First-principles data

We ran PET-MAD-S 1.6+D3(BJ) (machine-learned potential) on 2H-WS2 (space group P63/mmc) and found that its unit cell volume is 107.7 Å³, its number of formula units Z is 2 and its volume per atom is 17.96 Å³.
When HfTiIn2 (space group P4/mmm) is calculated with r2SCAN, the unit cell volume (4 atoms) is 81.40 Å³.
When MgIr2Al (space group Fm-3m) is calculated with r2SCAN, the unit cell volume is 222.4 Å³ and the number of atoms in the cell is 16.
We ran PBEsol on orthorhombic Be1 Mg4 Se3 Te2 (space group Imm2) and found that its unit cell volume is 533.3 Å³ and its number of atoms in the cell is 20.
We ran rigid-ion Morse (force field) on TiGeO4 (space group Pmmm) and found that its unit cell volume is 119.1 Å³ and its number of atoms in the cell is 12.
We ran HSE06 on NaIrTe2 (space group P-3m1) and found that its unit cell volume (4 atoms) is 100.4 Å³.
When rhombohedral Se4 Y3 (space group R3m) is calculated with vdW-DF-cx, the unit cell volume (hexagonal axes) is 555.2 Å³ and the number of formula units Z is 3.
When EuCo6Ge6 (space group Cmcm) is calculated with PBE+U, the unit cell volume is 719.7 Å³ and the number of atoms in the cell is 52.
When InGa2AsP2 (space group Cm) is calculated with r2SCAN+rVV10, the unit cell volume (12 atoms) is 270.6 Å³.
When tetragonal Sr3 Te5 W1 (space group I-4) is calculated with r2SCAN, the unit cell volume (72 atoms) is 2745 Å³.
We ran r2SCAN on HfNbMn3Ge (space group P63mc) and found that its unit cell volume is 182.0 Å³ and its number of atoms in the cell is 12.
We ran PBEsol on orthorhombic As2 Ga5 P2 Sb1 (space group Imm2) and found that its unit cell volume is 454.0 Å³ and its number of formula units Z is 2.
When orthorhombic Cd1 Cu2 Ge1 Se2 Te2 (space group Fmm2) is calculated with PBEsol, the unit cell volume is 806.7 Å³ and the number of atoms in the cell is 32.
We ran PBEsol on monoclinic Ba3 Hf1 P6 Zr2 (space group C2/m) and found that its unit cell volume (Z = 2) is 569.8 Å³.
We ran r2SCAN+rVV10 on Y4Nb3VO16 (space group P-4) and found that its unit cell volume (24 atoms) is 291.1 Å³.
We ran r2SCAN+D3(BJ) on rhombohedral Ga1 In1 O3 (space group R-3c) and found that its unit cell volume (hexagonal axes) is 318.9 Å³ and its number of atoms in the cell is 30.
We ran r2SCAN on monoclinic Ge1 O8 Sc4 (space group C2/m) and found that its unit cell volume (26 atoms) is 310.2 Å³.
When cubic Cu1 Li2 Pb1 (space group F-43m) is calculated with r2SCAN, the unit cell volume (16 atoms) is 261.1 Å³.
When triclinic Cl1 Cu1 I1 (space group P-1) is calculated with rev-vdW-DF2, the unit cell volume (Z = 2) is 153.9 Å³.
When orthorhombic N3 W1 Y1 (space group Ama2) is calculated with PBEsol, the unit cell volume (20 atoms) is 291.2 Å³ and the volume per atom is 14.56 Å³.
When Ge3Sn2S5Se5 (space group P3m1) is calculated with r2SCAN+D3(BJ), the unit cell volume is 339.2 Å³ and the number of formula units Z is 1.
We ran r2SCAN on NaCO3 (space group P21/c) and found that its unit cell volume is 251.6 Å³ and its number of atoms in the cell is 20.
When monoclinic Be1 Cd2 Mg1 Te4 (space group Cm) is calculated with PBE, the unit cell volume (Z = 2) is 513.2 Å³.
When monoclinic ordered CuIn₀.₅Al₀.₅SSe (space group C2) is calculated with HSE06, the unit cell volume is 346.5 Å³ and the number of atoms in the cell is 16.
When rhombohedral Al1 S1 Se1 Tl1 (space group R3m) is calculated with SevenNet-l3i5 (machine-learned potential), the unit cell volume (hexagonal axes) is 274.2 Å³ and the number of atoms in the cell is 12.
When rhombohedral B1 C2 V6 (space group R-3) is calculated with r2SCAN, the unit cell volume (hexagonal axes) is 296.6 Å³, the number of atoms in the cell is 27 and the volume per atom is 10.98 Å³.
When triclinic CH₈N₄O₄S (space group P-1) is calculated with MACE-MPA-0+D3(BJ) (machine-learned potential), the unit cell volume (Z = 2) is 346.5 Å³.
When orthorhombic Ge3 Pd4 Pt2 (space group Amm2) is calculated with PBE, the unit cell volume is 281.1 Å³ and the number of atoms in the cell is 18.
When tetragonal Ge1 Nb1 Y1 (space group P4/nmm) is calculated with r2SCAN+rVV10, the unit cell volume is 126.2 Å³ and the number of formula units Z is 2.
We ran optB88-vdW on MgScZr2N (space group P4/mmm) and found that its unit cell volume is 91.60 Å³ and its number of atoms in the cell is 5.
When monoclinic Li2 O3 Th1 (space group C2/c) is calculated with r2SCAN, the unit cell volume is 341.8 Å³, the number of atoms in the cell is 24 and the volume per atom is 14.24 Å³.
When tetragonal Au2 Ge1 Hg1 S4 (space group I-42m) is calculated with PBEsol, the unit cell volume is 360.0 Å³ and the number of atoms in the cell is 16.